Calculated properties

* Sc2TiN3 (Immm): r²SCAN volume of the unit cell (Z = 2) 127.6 Å³
* HfPtS4 (C2/m): rev-vdW-DF2 volume of the unit cell 247.6 Å³, number of formula units Z 2, volume per atom 20.64 Å³
* SrNiPb2 (Cmcm): SevenNet-l3i5 (machine-learned potential) volume of the unit cell 442.8 Å³, number of formula units Z 4
* cubic SrTiO3: PBE volume of the unit cell 61.00 Å³, number of atoms in the cell 5